First-principles data

Task: estimate the r2SCAN+rVV10 result for Bi1 Rh1 Sb1 (P21/c, monoclinic).
Answer: unit cell volume (Z = 4) 278.3 Å³

Q: What does r2SCAN+U give for Na3CaFe2(PO4)3 (C2/m)?
A: The unit cell volume is 971.0 Å³ and the number of atoms in the cell is 84.

Task: estimate the LDA result for indium selenide bromide (InSeBr) (P63mc, hexagonal).
Answer: volume of the conventional unit cell (6 atoms) 159.3 Å³ and volume per atom 26.55 Å³

Q: What does PET-OMat-S (machine-learned potential) give for Ag1 Nb1 Se3 (Cmcm, orthorhombic)?
A: The conventional cell volume (Z = 4) is 434.2 Å³.

Q: What does MACE-MPA-0 (machine-learned potential) give for Cd1 Mg1 Mn4 S2 Se4 (P1, triclinic) (remark: not the ground state)?
A: The cell volume V (12 atoms) is 309.1 Å³.

Q: What does LDA give for Mo1 Ti1 (Cmmm, orthorhombic)?
A: The unit cell volume (Z = 2) is 59.84 Å³ and the volume per atom is 14.96 Å³.

Q: What does MACE-MPA-0 (machine-learned potential) give for Mg1 O6 Zn1 Zr2 (R3, rhombohedral)?
A: The unit cell volume (hexagonal axes) is 362.5 Å³ and the number of formula units Z is 3.

Q: What does r2SCAN give for Ba1 H12 Ir2 Nd2 Te1 (P21/m, monoclinic)?
A: The cell volume (Z = 2) is 455.4 Å³.